- tetragonal intermetallic ZrTi2Pd (P4/mmm): LDA unit cell volume 66.27 Å³, number of formula units Z 1, volume per atom 16.57 Å³
- fluorite-type NiSi2: PBEsol volume of the unit cell (Z = 4) 156.6 Å³
- hexagonal Mo2WSe4S2 (P-6m2): r²SCAN+D4 unit cell volume 184.3 Å³, number of formula units Z 1, volume per atom 20.48 Å³
- Ti3Pd2Zn3 (Immm): r2SCAN cell volume V (Z = 2) 239.7 Å³
- orthorhombic potassium copper tin selenide (K2Cu2SnSe4) (Ibam): PBE unit-cell volume (Z = 4) 970.6 Å³
- SrCaHf2O6 (I-42m): PET-MAD-S 1.6 (machine-learned potential) volume of the unit cell (20 atoms) 265.0 Å³
- monoclinic PbSnSi2O8 (P2/m): BLYP unit cell volume (12 atoms) 132.4 Å³, volume per atom 11.03 Å³
- tetragonal intermetallic PtNiAl2 (I4/mmm): r2SCAN unit-cell volume 211.6 Å³, number of atoms in the cell 16
- orthorhombic WO2F2 (Cmcm): rev-vdW-DF2 volume of the unit cell 259.2 Å³, number of formula units Z 4
- rhombohedral rubidium potassium gold antimonide (Rb3K2AuSb2) (R-3m): PBEsol volume of the conventional unit cell (hexagonal axes) 903.0 Å³, number of atoms in the cell 24
- hexagonal intermetallic LaPt2 (P63/mmc): r2SCAN volume of the unit cell (12 atoms) 241.6 Å³
- TaVS5 (I4mm): PET-MAD-S 1.6 (machine-learned potential) conventional cell volume (14 atoms) 442.6 Å³
- tetragonal thorium rhodium silicide (ThRhSi3) (I4mm): r2SCAN volume of the conventional unit cell (Z = 2) 175.6 Å³
- trigonal cesium cadmium tungsten oxide (Cs2Cd2W3O12) (P3): r2SCAN unit cell volume 396.3 Å³, number of atoms in the cell 19, volume per atom 20.86 Å³
- rhombohedral SnCdAsSb (R3m): r2SCAN unit cell volume (hexagonal axes) 379.9 Å³, number of atoms in the cell 12
- monoclinic barium chromium aluminum oxide (BaCrAlO4) (C2): PBE+U unit-cell volume 441.3 Å³, number of atoms in the cell 28
- orthorhombic cadmium mercury sulfide (Cd3HgS4) (Amm2): Stillinger-Weber (force field) unit cell volume 398.6 Å³, number of formula units Z 2
- trigonal Th3SiBi2 (P-3m1): PBEsol unit cell volume (6 atoms) 184.7 Å³
- rhombohedral strontium vanadium iodide (SrVI6) (R3): r²SCAN+rVV10 cell volume (hexagonal axes, 24 atoms) 949.4 Å³
- double perovskite NbAlSr2O6: r²SCAN+rVV10 cell volume 468.7 Å³, number of formula units Z 4, volume per atom 11.72 Å³
- Pb2STe (Pmn21): LDA unit cell volume 236.6 Å³, number of formula units Z 2, volume per atom 29.57 Å³
- cubic palladium silicide (Pd2Si) (Fm-3m): r2SCAN unit cell volume 183.8 Å³, number of atoms in the cell 12
- TaPt8 (I4/mmm): r2SCAN volume of the unit cell (Z = 2) 277.5 Å³
- orthorhombic intermetallic Ba3Au3Ga2 (Cmcm): r2SCAN unit-cell volume 927.0 Å³, number of formula units Z 4, volume per atom 28.97 Å³